Calculated properties

[r²SCAN+U] PbIn2NpBr8 [P2/m]: energy above hull (E_hull) = 120 meV atom⁻¹, ρ_calc = 4.65 g/cm3
[DFT-r2SCAN] MnPt9In2 [P4/mmm]: N(EF) with SOC = 0.80 per eV per atom
[DFT-r2SCAN] Ag2Ga2Se3S [C2]: centre of the most intense infrared absorption band = 338 1/cm, intensity of the strongest infrared line = 408 km/mol, ΣI_IR = 1605 km/mol, maximum polar-mode LO frequency ωLO = 362 1/cm
[SCAN] MgPbPd4SnY [C2/m]: density of states N(E) averaged over approximately EF ± 0.4 eV = 0.405 states/eV per atom